We ran r2SCAN for the defects, against the other code's G0W0 band edges on AgSeCN (R3m) and found that its n-type pinning energy below the G0W0 conduction band minimum is 2.39 eV.